Calculated properties

Crystal & Space group & Method & Unit cell volume [Å³] & Number of atoms in the cell \\
\hline
CdSiO$_{3}$ & Pnma & DFT (PBEsol) & 184.8 & 20 \\
W3ReS4Se4 & No. 187 & PBE+D3(BJ) & 223.2 & 12 \\